r²SCAN run on KPtIn6 (#123), (201)-oriented surface finished: surface formation energy = 0.60 J/m2
r2SCAN+U run on ScInW2O8 (P-3m1), (10-12) surface, ending in half a plane of O over O finished: surface formation energy = 0.45 J/m2
r2SCAN+rVV10 run on Cu2AuAsS4 (#121), (312)-oriented surface (remark: perhaps lowered by a distortion) finished: surface formation energy = 0.44 J/m2
r²SCAN run on VTcSi4 (#65), (131)-oriented surface finished: surface formation energy = 2.23 J/m2
r²SCAN run on Ca8Hf3GeO16 (#11), (11-1)-oriented surface finished: surface formation energy = 1.29 J/m2
r²SCAN run on Sr2CuTeF3 (#129), (203)-oriented surface finished: surface formation energy = 0.52 J/m2
r2SCAN+rVV10 run on Cs2PtGe3 (#189), (21-30)-oriented surface finished: surface formation energy = 0.39 J/m2
r²SCAN run on ZnBe2Te3 (Cc), (22-1) surface finished: surface formation energy = 0.53 J/m2